Computed values

We ran optB88-vdW on La2Rh2Sb [Immm] and found that its volume of the conventional unit cell is 235.2 Å³, its number of atoms in the cell is 10 and its volume per atom is 23.52 Å³.

We ran r2SCAN+U on AgFe5O8 [P4332] and found that its volume of the conventional unit cell (56 atoms) is 620.5 Å³.

We ran GGA-PBEsol on rhombohedral RbK2Cu3AsP [R3m] and found that its volume of the conventional unit cell (hexagonal axes) is 568.5 Å³ and its number of atoms in the cell is 24.

When CsCaI$_{3}$ [#194] is calculated with r2SCAN+rVV10, the volume of the conventional unit cell is 909.8 Å³ and the number of atoms in the cell is 20.

When LaAgInGa [#216] is calculated with r2SCAN+rVV10, the volume of the conventional unit cell (Z = 4) is 364.9 Å³.

When Cs$_{2}$InAlCl$_{6}$ [#225] is calculated with PET-OMAD-S (machine-learned potential), the volume of the conventional unit cell is 1190 Å³ and the number of formula units Z is 4.

We ran r²SCAN on SrTh$_{13}$RuS$_{13}$ [#123] and found that its volume of the conventional unit cell is 664.2 Å³, its number of atoms in the cell is 28 and its volume per atom is 23.72 Å³.

When RaSrSi$_{2}$N$_{4}$ [#14] is calculated with r2SCAN+rVV10, the volume of the conventional unit cell is 473.9 Å³ and the number of atoms in the cell is 32.

When Sn2TiS2Se4 [P-3m1] is calculated with MACE-MPA-0+D3(BJ) (machine-learned potential), the volume of the conventional unit cell (9 atoms) is 208.8 Å³.

When ZrVGe [#139] is calculated with r²SCAN, the volume of the conventional unit cell (12 atoms) is 202.6 Å³.

When ZnAl2SnO6 [P-3m1] is calculated with SevenNet-0+D3(BJ) (machine-learned potential), the volume of the conventional unit cell (Z = 1) is 113.0 Å³.

When MnSn [P213] is calculated with PET-OMat-S (machine-learned potential), the volume of the conventional unit cell is 144.7 Å³ and the number of atoms in the cell is 8.